DFT results

DFT (r2SCAN) predicts that BiNpO₄ (P4/mmm, #123) has a Np spin moment magnitude (with SOC) of 1.84 μ_B and a total spin mag. moment incl. SO coupling of 1.88 μB per formula unit.
DFT (r2SCAN) predicts that Ca₃UZr₂N₆ (C2/m, #12) has a U spin moment magnitude (with SOC) of 0.78 μ_B and a total spin mag. moment incl. SO coupling of 0.97 μB per formula unit.
DFT (r2SCAN) predicts that HfMnAu₄ (P4/mmm, #123) has a Mn spin moment magnitude (with SOC) of 4.25 μ_B and a total spin mag. moment incl. SO coupling of 4.21 μB per formula unit.
DFT (r2SCAN) predicts that Hf₄NiIr₃ (I4/mmm, #139) has a Ni spin moment magnitude (with SOC) of 0.27 μ_B and a total spin mag. moment incl. SO coupling of 0.30 μB per formula unit.
DFT (r2SCAN) gives K8CmO6 (R-3) a Cm spin moment magnitude (with SOC) of 5.68 μ_B and a total spin mag. moment incl. SO coupling of 5.83 μB per formula unit.
r²SCAN+rVV10 predicts that Li2Cu2TiTe4 (C2/m) has a Ti spin moment magnitude (with SOC) of 0.36 μ_B.
DFT (r2SCAN) predicts that Ra₂MgRuO₆ (Fm3̄m, #225) has a Ru spin moment magnitude (with SOC) of 1.04 μ_B.
r²SCAN+rVV10 gives Tl₃CeMn₂Se₆ (C2/m, #12) a Ce spin moment magnitude (with SOC) of 0.36 μ_B, a Mn spin moment magnitude (with SOC) of 4.17 μ_B and a total spin mag. moment incl. SO coupling of 8.98 μB per formula unit.
r²SCAN+rVV10 predicts that Cs3ScU2Te6 (C2/m) has a U spin moment magnitude (with SOC) of 2.62 μ_B and a total spin mag. moment incl. SO coupling of 5.78 μB per formula unit.
DFT (r2SCAN) predicts that CrCo₂Ir (P4/mmm, #123) has a Cr spin moment magnitude (with SOC) of 2.83 μ_B, a Co spin moment magnitude (with SOC) of 1.72 μ_B, an Ir spin moment magnitude (with SOC) of 0.50 μ_B and a total spin mag. moment incl. SO coupling of 0.72 μB per formula unit.
r²SCAN+rVV10 predicts that TlCdNpCl₆ (P3̄1c, #163) has a Np spin moment magnitude (with SOC) of 3.56 μ_B and a total spin mag. moment incl. SO coupling of 3.88 μB per formula unit.
DFT (r2SCAN) predicts that MnRuIrAl (F-43m) has a Mn spin moment magnitude (with SOC) of 3.43 μ_B.
DFT (r2SCAN) predicts that Cs₃K₂PuF₉ (P3̄m1, #164) has a Pu spin moment magnitude (with SOC) of 3.34 μ_B and a total spin mag. moment incl. SO coupling of 3.84 μB per formula unit.
r²SCAN+rVV10 predicts that K₃BiNp₂Se₆ (C2/m, #12) has a Np spin moment magnitude (with SOC) of 3.59 μ_B.
DFT (r2SCAN) predicts that Li2Ba2NpS5 (C2/m) has a Np spin moment magnitude (with SOC) of 2.77 μ_B.
DFT (r2SCAN) gives PuAmO3 (Pnma) a Pu spin moment magnitude (with SOC) of 3.76 μ_B, an Am spin moment magnitude (with SOC) of 5.63 μ_B and a total spin mag. moment incl. SO coupling of 10.69 μB per formula unit.
DFT (r2SCAN) gives Rb₂PbPuO₆ (R3̄m, #166) a Pu spin moment magnitude (with SOC) of 1.13 μ_B.
DFT (r2SCAN) gives HgCdF₆ (R3̄, #148) a Hg spin moment magnitude (with SOC) of 0.56 μ_B and a F spin moment magnitude (with SOC) of 0.21 μ_B.
r²SCAN+rVV10 gives Gd₂ZnSb₄ (P4̄m2, #115) a Gd spin moment magnitude (with SOC) of 7.08 μ_B.
DFT (r2SCAN) gives Ta2V4In3C3 (C2/c) a V spin moment magnitude (with SOC) of 0.46 μ_B.
DFT (r2SCAN) predicts that Ca₂FeAuN (P4/mmm, #123) has a Fe spin moment magnitude (with SOC) of 2.26 μ_B.
r²SCAN+U gives Cs₂Np₃O₈(SeO₃)₂ (P1̄, #2) a Np spin moment magnitude (with SOC) of 0.74 μ_B and a total spin mag. moment incl. SO coupling of 0.93 μB per formula unit.
r²SCAN+rVV10 predicts that Cs₂MnTe₂ (Ibam, #72) has a Mn spin moment magnitude (with SOC) of 4.32 μ_B.
DFT (r2SCAN) predicts that Na₂Li₂PaSe₄ (C2/m, #12) has a Pa spin moment magnitude (with SOC) of 0.89 μ_B and a total spin mag. moment incl. SO coupling of 0.93 μB per formula unit.
r²SCAN+U predicts that Mg2TiTa2O8 (C2/c) has a Ti spin moment magnitude (with SOC) of 1.30 μ_B.
DFT (r2SCAN) gives Na2CaNpO4 (P2/m) a Np spin moment magnitude (with SOC) of 2.43 μ_B and a total spin mag. moment incl. SO coupling of 2.87 μB per formula unit.
r²SCAN+U predicts that Cs₂Zn₃PuF₁₂ (C2/m, #12) has a Pu spin moment magnitude (with SOC) of 3.37 μ_B and a total spin mag. moment incl. SO coupling of 3.86 μB per formula unit.
r²SCAN+U predicts that Mg₂TaVO₆ (P2₁/m, #11) has a V spin moment magnitude (with SOC) of 1.52 μ_B.
DFT (r2SCAN) gives MnNi₂Pt (P4/mmm, #123) a Mn spin moment magnitude (with SOC) of 3.72 μ_B, a Ni spin moment magnitude (with SOC) of 0.80 μ_B, a Pt spin moment magnitude (with SOC) of 0.29 μ_B and a total spin mag. moment incl. SO coupling of 5.44 μB per formula unit.
DFT (r2SCAN) predicts that LiSrPu2N4 (Cmcm) has a Pu spin moment magnitude (with SOC) of 3.11 μ_B.
r²SCAN+rVV10 gives UTe₂Cl (Cmcm, #63) a U spin moment magnitude (with SOC) of 2.44 μ_B.
r²SCAN+rVV10 predicts that Ba₂MnPt₃Sb₄ (P4̄m2, #115) has a Mn spin moment magnitude (with SOC) of 4.14 μ_B and a total spin mag. moment incl. SO coupling of 4.31 μB per formula unit.